r²SCAN+U run on Ca₂VO₄ [P2₁/c] finished: mean Bader charge (Ca) = 1.59 e, mean Bader charge (V) = 2.04 e, mean Bader charge (O) = -1.31 e
r2SCAN run on CrFeRuGe [F4̄3m] finished: bulk modulus = 210 GPa
r²SCAN+rVV10 shifted to the HSE06 gap run on Tl₂CdGeS₄ [I4̄2m] finished: computed onset above band gap = 1.13 eV, onset of direct absorption at 10 per μm = 2.92 eV, direct absorption at 589 nm = 0.066 per μm, efficiency of an ideal solar cell 0.5 μm thick by direct absorption = 6.7 %
r²SCAN+rVV10 run on Cs₆VP₄ [P6₃mc] finished: mean Bader charge (Cs) = 0.70 e, mean Bader charge (V) = 1.29 e, mean Bader charge (P) = -1.37 e